{"formula": "rock-salt CdS", "sg": "Fm-3m", "xc": "r2SCAN+rVV10, harmonic", "ratio of the lowest phonon gap's upper edge to its lower (1 if there is no gap) by r2SCAN": 1, "zero-point energy by r2SCAN [meV per atom]": 27.3, "vibrational entropy at 298 K by r2SCAN [J/(mol K)]": 74.6, "experiment": "CdS (P63mc): standard entropy 17 cal/(mol K) (298.16 K)"}
{"formula": "Cu4Zn3Al", "sg": "Im-3m, cubic", "xc": "r2SCAN, harmonic", "ratio of the lowest phonon gap's upper edge to its lower (1 if there is no gap) by r2SCAN": 1.23, "zero-point energy by r2SCAN [meV per atom]": 30.3, "vibrational entropy at 298 K by r2SCAN [J/(mol K)]": 275.2}
{"formula": "HgAsF4", "sg": "P-1", "xc": "r2SCAN+rVV10, harmonic", "ratio of the lowest phonon gap's upper edge to its lower (1 if there is no gap) by r2SCAN": 1.07, "zero-point energy by r2SCAN [meV per atom]": 44.4, "vibrational entropy at 298 K by r2SCAN [J/(mol K)]": 195.6}
{"formula": "Cr3Al2Ge4", "sg": "Fdd2, orthorhombic", "xc": "r2SCAN, harmonic", "ratio of the lowest phonon gap's upper edge to its lower (1 if there is no gap) by r2SCAN": 1.04, "zero-point energy by r2SCAN [meV per atom]": 37.2, "vibrational entropy at 298 K by r2SCAN [J/(mol K)]": 260.1}